cesium sodium zirconium chloride Cs2NaZrCl6 (Fm-3m) by r2SCAN+rVV10 → cell volume V 1157 Å³, number of atoms in the cell 40